First-principles data

Q: What does r2SCAN+rVV10 give for R-3c Cr2O3(10-11) on Cmc21 Al4CO4(110)?
A: The work of separation is 1.81 J/m², the shortest distance across is 1.81 Å and the interface dipole is -1.36 eV.